Calculated properties

Formula & Space group & Functional & Remark & Result \\
\hline
C8H6BrN3O2 & P-1 & rVV10 & - & conventional cell volume (40 atoms) 425.6 Å³; volume per atom 10.64 Å³ \\
Zn2CdTe3 & Cmc21 & GGA-PBE & - & unit cell volume 758.5 Å³; number of atoms in the cell 24 \\
Ti3Cu3SiGe2 & P-62m & r²SCAN & - & cell volume V (Z = 1) 126.7 Å³; volume per atom 14.08 Å³ \\
BP & Fm-3m & DFT-LDA & - & unit-cell volume 78.21 Å³; number of formula units Z 4; volume per atom 9.776 Å³ \\
SrCAs2 & R-3m & PET-OMAD-S (machine-learned potential) & - & conventional cell volume (hexagonal axes) 399.1 Å³; number of formula units Z 3; volume per atom 33.26 Å³ \\
HfTa4VO3 & Pmmn & GGA-PBE & - & unit cell volume (18 atoms) 261.0 Å³ \\
Ta7W & Im-3m & EAM (force field) & - & conventional cell volume (Z = 2) 282.7 Å³ \\
CsCuF3 & I4/mcm & r2SCAN+U & - & cell volume V 324.2 Å³; number of atoms in the cell 20 \\
Zr2CuPdAl2 & C2/m & r²SCAN & - & unit cell volume 200.7 Å³; number of atoms in the cell 12 \\
La2Y4Sn3O2 & I4/mmm & MACE-MPA-0 (machine-learned potential) & - & unit cell volume (Z = 2) 569.0 Å³ \\
MgSc2SnSi & Pmc21 & WC & - & conventional cell volume (Z = 2) 205.2 Å³ \\
Pd2NiSb & Pmma & GGA-PBE & - & cell volume 248.2 Å³; number of formula units Z 4 \\
HfTiNiSi2 & Pmc21 & HISS & - & cell volume V (Z = 2) 144.3 Å³ \\
TaNb6N7 & R-3 & PET-OMat-S (machine-learned potential) & - & volume of the conventional unit cell (hexagonal axes) 464.4 Å³; number of formula units Z 3; volume per atom 11.06 Å³ \\
CoAg3 & R-3m & AM05 & - & conventional cell volume (hexagonal axes, 12 atoms) 181.9 Å³; volume per atom 15.16 Å³ \\
TiV2O7 & Cc & r2SCAN+U+rVV10 & - & unit cell volume (Z = 16) 2390 Å³ \\
NiPdPtGe & Fmmm & r²SCAN & - & cell volume 439.4 Å³; number of atoms in the cell 32 \\
BaYCuS3 & Cmcm & HSE & - & cell volume V 556.1 Å³; number of formula units Z 4 \\
Ba2PbSnCl8 & P4mm & PBE+D3(BJ) & - & volume of the conventional unit cell 342.0 Å³; number of atoms in the cell 12; volume per atom 28.50 Å³ \\
Na2PtS2 & Cmc21 & optB86b-vdW & - & unit cell volume 399.2 Å³; number of formula units Z 4 \\
Ga4AlP5 & I-4 & PBE+D3 & - & unit cell volume 416.0 Å³; number of formula units Z 2; volume per atom 20.80 Å³ \\
MgCdTeSe & R3m & HSE06+D3 & - & cell volume (hexagonal axes) 352.0 Å³; number of formula units Z 3; volume per atom 29.33 Å³ \\
HfRu3Ga2 & P-3m1 & r²SCAN & - & unit cell volume 87.42 Å³; number of atoms in the cell 6; volume per atom 14.57 Å³ \\
Mg2GeSe4 & Fd-3m & PET-MAD-S 1.6 (machine-learned potential) & - & volume of the unit cell (56 atoms) 1290 Å³ \\
Cs2K2Mg4SbAs3 & I4mm & DFT-LDA & - & volume of the conventional unit cell 689.9 Å³; number of formula units Z 2 \\
BaSrHf2O6 & P4/mmm & DFT-LDA & - & unit cell volume 136.5 Å³; number of formula units Z 1 \\
ThV2H2 & P6/mmm & r2SCAN+rVV10 & - & unit cell volume 62.94 Å³; number of formula units Z 1 \\
Zr3VN4 & Pm-3m & GGA-PBE & - & volume of the conventional unit cell (Z = 1) 92.40 Å³ \\
B2 TiZn & Pm-3m & DFT-LDA & - & unit cell volume 28.68 Å³; number of formula units Z 1 \\
TiNi6Zn5 & P2/m & r²SCAN & - & volume of the conventional unit cell 141.7 Å³; number of atoms in the cell 12 \\
HfZrVN3 & P3m1 & r²SCAN & doubtful & unit cell volume (6 atoms) 64.82 Å³ \\
MgHgZnTe3 & Imm2 & r²SCAN & - & conventional cell volume (12 atoms) 390.2 Å³ \\